Na2W2O7 (space group I4/mmm) was studied in DFT (r2SCAN), where its net magnetic moment equals 0.00 μB/formula unit. HfV2S2Se4 (space group P3m1) was studied in HISS (remark: another spin order may be lower), where its total spin moment per formula unit equals 2.20 μB. Within r2SCAN+rVV10, InMoAs22Te12Se24 (space group P1) is found to have a magnetic moment per formula unit of 0.00 μB. the barium neptunium sulfide Ba2Np3S8 (space group C2/m) was studied in r2SCAN+rVV10, where its net magnetic moment per formula unit equals 9.00 μB. the thallium scandium selenide TlSc4Se3 (space group R-3m) was studied in DFT (r2SCAN), where its magnetic moment per formula unit equals 0.00 μB. HgW4S8 (space group Amm2) was studied in DFT (r2SCAN), where its magnetic moment per formula unit equals 0.00 μB. calcite-type FeBO3 was studied in BLYP (remark: not the ground state), where its net magnetic moment per formula unit equals 4.95 μB. Within r2SCAN+D3(BJ), MoAg2 (space group Immm) (remark: doubtful; another spin order may be lower) is found to have a net magnetic moment of 1.16 μB per formula unit. the neodymium bismuth oxide Nd2BiO2 (space group I4/mmm) was studied in DFT-PBEsol (remark: 4f moments left out), where its net moment equals 0.00 μB per formula unit. Within DFT (r2SCAN), the zirconium tantalum carbide ZrTa2C3 (space group P-3m1) is found to have a total spin moment of 0.00 μB/formula unit. PdPtTe2 (space group P-3m1) was studied in DFT (r2SCAN), where its net moment per formula unit equals 0.00 μB. the molybdenum indium tin telluride MoIn32Sn15Te16 (space group P-4) was studied in r2SCAN+rVV10, where its net moment per formula unit equals 0.00 μB. the copper magnesium fluoride CuMgF6 (space group P312) was studied in DFT (r2SCAN), where its total magnetic moment equals 1.00 μB/formula unit. USbBi (space group P4/nmm) was studied in LDA+SOC, where its magnetic moment equals 0.00 μB per formula unit. the gadolinium thallium telluride GdTlTe2 (space group R-3m) was studied in mBEEF (remark: other calculations of this phase find no net moment), where its net magnetic moment per formula unit equals 7.0 μB. Within DFT (r2SCAN), Ba4Sr5Ca3 (space group P-1) is found to have a net moment per formula unit of 0.28 μB. Ca2ZrTe4 (space group Cmmm) was studied in DFT (r2SCAN), where its net moment per formula unit equals 0.00 μB. Within DFT (r2SCAN), intermetallic LiMg2In (space group Cmcm) is found to have a total magnetic moment per formula unit of 0.00 μB. NaZrNSe (space group Pmmn) was studied in r2SCAN+rVV10, where its total magnetic moment per formula unit equals 0.00 μB. Within PBEsol+SOC, the samarium iron carbide SmFe2C2 (space group I4/mmm) (remark: another spin order may be lower) is found to have a total magnetic moment of 5.23 μB/formula unit. intermetallic Lu6MnPb2 (space group P-62m) was studied in DFT (r2SCAN), where its magnetic moment equals 0.17 μB per formula unit. the potassium chromium hydride KCrH3 (space group Pm-3m) was studied in DFT (LDA), where its total spin moment equals 3.97 μB/formula unit. the copper zinc scandium oxide CuZnScO3 (space group R3m) was studied in hybrid DFT (HSE06), where its net moment equals 0.00 μB/formula unit. LiMgAs (space group F-43m) was studied in DFT (r2SCAN), where its magnetic moment per formula unit equals 0.00 μB.